DFT results

FePdAs (P-62m, no. 189) | DFT-PBE (remark: not the ground state) | unit cell volume (9 atoms) 132.3 Å³
V5NiSi2 (P-4m2, no. 115) | PET-OMat-S (machine-learned potential) | unit cell volume (Z = 1) 101.6 Å³
Si2AsN3 (P2_1, no. 4) | DFT-PBEsol | unit cell volume (Z = 2) 137.8 Å³ | volume per atom 11.48 Å³
Rb2HgO2 (I4/mmm) | DFT-PBEsol | unit cell volume (Z = 2) 240.9 Å³
TaRhRu (P6_3/mmc, no. 194) | PET-OMat-S (machine-learned potential) | unit cell volume (6 atoms) 92.20 Å³ | volume per atom 15.37 Å³
TaW5Mo4 (P4/mmm, no. 123) | DFT (r2SCAN) | unit cell volume (10 atoms) 159.8 Å³ | volume per atom 15.98 Å³
CdHgIn2F10 (P-1, no. 2) | DFT (r2SCAN) | unit cell volume 217.0 Å³ | number of formula units Z 1
Y3Au3Ag3InGa2 (Imm2, no. 44) | DFT-PBEsol | unit cell volume (Z = 2) 466.8 Å³
Ba3P2 (I-42d) | r²SCAN+rVV10 | unit cell volume 2797 Å³ | number of atoms in the cell 80
LiTi2S4 (Fd-3m) | DFT-PBEsol | unit cell volume (56 atoms) 1013 Å³ | volume per atom 18.09 Å³
La2Ir2Au (P2/m, no. 10) | hybrid DFT (HSE06) | unit cell volume (Z = 1) 117.9 Å³
CoSO4 (Pnma) | r²SCAN+U | unit cell volume (Z = 4) 274.3 Å³ | volume per atom 11.43 Å³